Simulation summary

At the HSE06 level, CaLuS₂ (No. 194) shows an electronic density of states near the Fermi level (within about 0.2 eV) of 0.325 states/eV per atom. According to r2SCAN+D4, HgGaSSe (P63mc) has an electronic density of states near the Fermi level (within about 0.2 eV) of 0.382 states/eV per atom. At the PBEsol level, HfZr₂NbN₄ (No. 139) shows an electronic density of states near the Fermi level (within about 0.2 eV) of 0.378 states/eV per atom. At the LDA level, La₂Rh₄IrAs₃ (No. 115) shows an electronic density of states near the Fermi level (within about 0.2 eV) of 0.890 states/eV per atom. At the SCAN+rVV10 level, Ni₅SiAs (No. 123) (+0.5% axial strain in the [001] direction) shows an electronic density of states near the Fermi level (within about 0.2 eV) of 0.508 states/eV per atom. According to HSE06, PtPdGe₄ (No. 123) has an electronic density of states near the Fermi level (within about 0.2 eV) of 0.311 states/eV per atom. According to WC, RuW₃CN₃ (No. 187) has an electronic density of states near the Fermi level (within about 0.2 eV) of 0.528 states/eV per atom. According to LAK, Z-phase TaCrN has an electronic density of states near the Fermi level (within about 0.2 eV) of 0.352 states/eV per atom.